DFT results

Compound  Space group  Theory  Remark  Result
Ni5AsSe2  I4/mmm, No. 139  r2SCAN+rVV10  -  formation enthalpy -0.26 eV atom⁻¹
K3NaC4N4  Fmm2, No. 42  MS2  doubtful: it includes the strain energy of another functional's geometry  energy of mixing ΔE_mix (reference states: NaCN and KCN, both in space group Pmmn) 9.523 meV atom⁻¹